AM05 predicts that hcp Sc has a spin moment per Sc atom of 0.00 μB.